At the r2SCAN+rVV10 level, a-Te50Sb27Ga17Ge6 (remark: a learned potential made the glass) shows a S_vib(300 K) of 5.60 k_B per atom and a ZPE of 20.0 meV atom⁻¹.